When C6H18N8O6S2 (P-1, triclinic) is calculated with PBEsol+D3 (remark: doubtful: it includes the strain energy of another functional's geometry), the formation energy from the elements is -0.67 eV per atom.
When CsPbCO3F (P-6m2, hexagonal) is calculated with DFT (PBEsol), the wavenumber of the lowest-lying optical phonon at the Brillouin zone centre (negative if imaginary) is -46.14 cm^-1, the orientationally averaged electronic relative permittivity ε_r,∞ is 3.436, the mean long-wavelength refractive index is 1.854 and the n_e − n_o is -0.150.